Calculated properties

CdSiO3 in P21/c by r2SCAN meta-GGA -> volume of the conventional unit cell 763.3 Å³, number of atoms in the cell 60
rhombohedral Cu7S5SeTe in No. 160 by r2SCAN meta-GGA -> volume of the conventional unit cell (hexagonal axes) 780.1 Å³, number of formula units Z 3, volume per atom 18.57 Å³
monoclinic Ag2ZrS3 (silver zirconium sulfide) in No. 12 by HSEsol -> unit cell volume 465.8 Å³, number of formula units Z 4
rhombohedral Mn2FeSbO6 in No. 146 by r2SCAN+U -> cell volume (hexagonal axes) 342.0 Å³, number of formula units Z 3, volume per atom 11.40 Å³